## cubic Ta$_{2}$NbIr intermetallic in Fm$\bar{3}$m
r²SCAN results
cell volume V (16 atoms): 266.6 Å³

## tetragonal HfZrTi$_{2}$P$_{2}$ (hafnium zirconium titanium phosphide) in I4mm
optB88-vdW results
cell volume: 196.3 Å³
number of atoms in the cell: 12

## cubic HfZrMoRh intermetallic in F$\bar{4}$3m
LDA results
volume of the unit cell (Z = 4): 268.4 Å³
volume per atom: 16.77 Å³

## orthorhombic I$_{2}$Nb$_{4}$O$_{9}$ in Imm2
r2SCAN+rVV10 results
unit cell volume: 504.6 Å³
number of atoms in the cell: 30

## tetragonal CeHN in P4/nmm
r²SCAN results
unit cell volume: 86.04 Å³
number of atoms in the cell: 6

## monoclinic RbBiMo$_{2}$O$_{8}$ (rubidium bismuth molybdenum oxide) in P2$_{1}$/c
r²SCAN results
unit cell volume: 745.4 Å³
number of formula units Z: 4
volume per atom: 15.53 Å³

## CuIr2B in P-6m2, hexagonal
r²SCAN results
conventional cell volume (Z = 1): 47.60 Å³
volume per atom: 11.90 Å³

## triclinic C$_{9}$H$_{6}$N$_{6}$ in P$\bar{1}$
r2SCAN+rVV10 results
unit-cell volume (42 atoms): 404.9 Å³